First-principles data

Within r2SCAN shifted to the HSE06 gap, AgHg2AsO4 (Pbam) is found to have a refractive index at 589 nm (along a) of 2.33, a refractive index at 589 nm (along b) of 2.25 and a refractive index at 589 nm (along c) of 2.59.